Calculated properties

Task: estimate the r2SCAN+rVV10 result for Ti$_2$Te$_3$Se (space group Pm).
Answer: exfoliation energy 21.2 meV/Å², exfoliation energy 84 meV/atom, layer states at Fermi level 0.38 per eV per atom, layer step in vacuum level 0.03 eV and layer thickness between outermost nuclei 3.50 Å